PdPt$_{3}$Zn$_{7}$ in Cmcm by r2SCAN → g(E$_{F}$) 0.26 per eV per atom
Sc6Os7Al16 in Fm-3m by r2SCAN → mean atomic volume 16.2 A^3/atom
La$_{4}$Zn$_{3}$ in R-3m by r2SCAN → plasma frequency ω$_{p}$ 3.14 eV, Fermi velocity v$_{F}$ (rms) 2.99 ×10⁵ m/s, ρλ 16.5 ×10⁻¹⁶ Ω m², lowest Drude plasma frequency 3.09 eV, maximum plasma frequency 3.16 eV, electrical resistivity times electron mean free path (ρ·λ) for transport along the best axis 15.9 ×10⁻¹⁶ Ω m²
RbLiZnTe$_{2}$ in P3m1 by SevenNet-l3i5 (machine-learned potential) → lowest ω$_{opt}$(Γ) (< 0 if imaginary) 44.34 cm^-1
Mo3Ni2 in C2/m by HISS → computed energy band gap 0.00 eV
Ba$_{4}$MgRh$_{2}$Cu in P-6m2 by r2SCAN+rVV10 → magnitude of C$_{Q}$(Cu) 28.1 MHz, highest Cu NQR frequency 14.1 MHz
tetragonal Mn<sub>2</sub>Si<sub>2</sub>Y in I4/mmm by PBEsol+DMFT → largest long-lived d-shell local moment in the paramagnetic state 1.808 μB, max. instantaneous d moment 2.533 μB
Ti$_{4}$Ga$_{3}$Al in Pmmm by r2SCAN → elastic modulus c$_{11}$ 201 GPa, elastic modulus c$_{12}$ 89.4 GPa, elastic modulus c$_{13}$ 88.1 GPa, elastic modulus c$_{22}$ 202 GPa, elastic modulus c$_{23}$ 89.5 GPa, elastic modulus c$_{33}$ 202 GPa
non-crystalline 81.7SnO$_{2}$·14.2In$_{2}$O$_{3}$·4.1Al$_{2}$O$_{3}$ by r2SCAN+rVV10 (remark: a learned potential made the glass; this method failed its lab check; its conductivities tend to be low) → Allen-Feldman thermal conductivity at 300 K 0.800 W m-1 K-1, thermal diffusivity coefficient at 300 K 0.328 mm²/s
CuInSi2O6 in R3 by r2SCAN → formation enthalpy -2.19 eV per atom
BaAl$_{2}$Sn$_{2}$O$_{8}$ in P-3 by PBEsol → bulk modulus B$_{0}$ 75 GPa
Ba$_{4}$In$_{2}$F in I4/mmm by r2SCAN → shear elastic modulus 10.4 GPa, Young's modulus E 27.1 GPa, Poisson's coefficient ν 0.31, ρ 4.78 g/cm3, bulk modulus (K) 23.4 GPa, elastic anisotropy (universal index) 0.33